Calculated properties

1. K2TiNbO6 (potassium titanium niobium oxide) in #225: DFT-LDA unit-cell volume 477.4 Å³, number of atoms in the cell 40, volume per atom 11.94 Å³
2. SiGe in P-6m2: HSE06 hybrid DFT unit-cell volume 85.29 Å³, number of atoms in the cell 4
3. Pb3Pt3ScLu2Li3 in #44: PET-OMAD-S (machine-learned potential) unit-cell volume (24 atoms) 441.2 Å³
4. rock-salt BaTe in #225: PET-OMat-S (machine-learned potential) unit-cell volume (Z = 4) 356.5 Å³, volume per atom 44.56 Å³
5. AuPSn2O6 in #25: DFT (PBE) (remark: doubtful) unit-cell volume (10 atoms) 140.3 Å³
6. AgCaSeCl in #166: PET-OMat-S+D3(BJ) (machine-learned potential) unit-cell volume (hexagonal axes, 24 atoms) 575.4 Å³
7. Pd2Ti2SiGe in #31: HSE06 hybrid DFT unit-cell volume 179.5 Å³, number of formula units Z 2
8. CaSi2 (calcium silicide) in #65: r2SCAN meta-GGA unit-cell volume 124.1 Å³, number of atoms in the cell 6
9. intermetallic LaCoNiGa5 in #44: r2SCAN meta-GGA unit-cell volume (Z = 2) 269.1 Å³
10. KLi2As (potassium lithium arsenide) in #59: r2SCAN meta-GGA unit-cell volume 186.0 Å³, number of formula units Z 2
11. intermetallic CaIrSn2 in #63: r2SCAN meta-GGA unit-cell volume (Z = 4) 356.0 Å³
12. Hg10Te9 in P3m1: r2SCAN meta-GGA unit-cell volume (Z = 1) 691.0 Å³
13. Ba2CuMnF9 in P21: PBE+U unit-cell volume (Z = 2) 405.1 Å³
14. zinc-blende HgSe in #216: DFT-LDA unit-cell volume (8 atoms) 226.8 Å³, volume per atom 28.35 Å³
15. A15 Nb3Ge in #223: optB88-vdW unit-cell volume (8 atoms) 138.6 Å³, volume per atom 17.33 Å³
16. intermetallic CuPtAg4 in #12: EAM (force field) unit-cell volume 186.3 Å³, number of formula units Z 2